Computed values

trigonal Ca9Pd [P-3m1] was studied in r²SCAN, where its width of the transparency window above the lowest plasmon equals 0.00 eV, its hyperbolic bandwidth equals 0.00 eV, its C* equals 10, its L* equals 86, its a* equals -4 and its CIELAB b* equals 9.
hexagonal K2HfTe2Cl [P63/mmc] was studied in r2SCAN+rVV10, where its width of the transparency window above the lowest plasmon equals 0.00 eV, its hyperbolic bandwidth equals 0.79 eV, its C* equals 13, its L* equals 52, its a* equals 10 and its CIELAB b* equals 7.